Computed values

Crystal  Space group  Theory  Remark  Result
NpAcLiO₅  C2/c, No. 15  r2SCAN+U  -  cell volume V (32 atoms) 486.7 Å³
LuYLi₂S₄  I-4m2, No. 119  MACE-MPA-0 (machine-learned potential)  -  unit cell volume (16 atoms) 320.1 Å³
PtBrCl₂  C2/m, No. 12  r2SCAN+rVV10  -  unit cell volume 390.9 Å³; number of formula units Z 4
Al₃BC  R3m, No. 160  DFT (r2SCAN)  -  volume of the conventional unit cell (hexagonal axes, Z = 3) 182.7 Å³
tetragonal TlInSe2  I4/mcm  PET-OMAD-S (machine-learned potential)  -  cell volume V 434.1 Å³; number of atoms in the cell 16; volume per atom 27.13 Å³
BiCrO₃  Pm-3m, No. 221  r2SCAN+rVV10  not the ground state  conventional cell volume 56.98 Å³; number of atoms in the cell 5
CaCo₄Te₄O₁₂Cl₂  C2/c, No. 15  r2SCAN+U+rVV10  -  unit cell volume 1428 Å³; number of formula units Z 4
Li3PSe4  I-42m  DFT (r2SCAN)  -  volume of the conventional unit cell 368.3 Å³; number of formula units Z 2
AuY₂As  Cmcm, No. 63  DFT (r2SCAN)  -  volume of the unit cell (Z = 4) 393.0 Å³
Se2S7  P31  r2SCAN+rVV10  -  cell volume (27 atoms) 785.7 Å³; volume per atom 29.10 Å³
Nb4Co3Ni5  Amm2  PET-OMat-S (machine-learned potential)  -  volume of the unit cell 309.9 Å³; number of formula units Z 2
Sb₂Ga₂PAs₃  Cm, No. 8  SevenNet-0 (machine-learned potential)  -  unit-cell volume 406.3 Å³; number of formula units Z 2
InTi₃O₆  R3, No. 146  SevenNet-0 (machine-learned potential)  -  unit cell volume (hexagonal axes, 30 atoms) 345.0 Å³; volume per atom 11.50 Å³
Ga₆N₂P₃As  Cm, No. 8  DFT (r2SCAN)  -  unit-cell volume (24 atoms) 415.0 Å³
Li3PSe3S  Cm  DFT (LDA)  -  unit cell volume (Z = 2) 329.1 Å³
Li2MgC2O6  R-3  MACE-MPA-0 (machine-learned potential)  -  conventional cell volume (hexagonal axes) 316.0 Å³; number of atoms in the cell 33